First-principles data

Crystal  Symmetry  Functional  Result
CrScSr2AsO3  P4/nmm  r²SCAN  net moment 0.00 μB/formula unit
VMg2O3  Immm  r²SCAN+U  total magnetization 0.00 μB per formula unit
SnURb2S4  P2/m  r²SCAN+rVV10  net moment per formula unit 0.00 μB
KInI2  P4/mmm  rev-vdW-DF2  total magnetic moment 0.00 μB per formula unit